The (100) face of La2RuRh3As4 in No. 115 (terminated by LaRuRhAs2 over LaRh2As2 and, on the other side, terminated by LaRh2As2 over LaRuRhAs2) was studied in r2SCAN, where its mean surface energy γ equals 1.08 J/m2 and its average tensile surface stress (τ11 + τ22)/2 equals 2.5 N/m. Within r2SCAN, NbFe4Si2 in No. 136 is found to have a Js of 1.20 T and a spin polarisation at the Fermi level of -8 %. A vacant oxygen site (Va_O) in hexagonal delafossite copper scandium oxide was studied in DD-RSH-CAM (remark: further charges may be stable), where its (+2/+1) thermodynamic transition level above the valence band edge equals 0.94 eV, its (+2/+1) thermodynamic transition level below the conduction band edge equals 3.74 eV, its (+1/0) thermodynamic transition level above the valence band edge equals 1.66 eV and its (+1/0) thermodynamic transition level below the conduction band edge equals 3.02 eV. Within SCAN0, GaLuO3 in No. 10 is found to have a calculated energy gap of 4.32 eV.